When carbon at the oxygen position next to lutetium at the hafnium position in m-HfO2 is calculated with hybrid DFT (HSE06) (remark: the host may rearrange around C_O–Lu_Hf(+5); C_O–Lu_Hf(+5) may not be converged; the host may rearrange around C_O(+6); C_O(+6) may not be converged), the pairing energy (Fermi level at the host's own trapped hole's level, isolated defects minus complex) is 1.00 eV. We ran PBE0 on nitrogen at the oxygen position next to scandium at the zirconium position in monoclinic ZrO2 in P21/c (remark: N_O–Sc_Zr(+4) may not be converged) and found that its pairing energy (N_{O}^5+ + Sc_{Zr}^- ⇌ (N_{O}–Sc_{Zr})^4+, isolated defects minus complex) is 1.46 eV.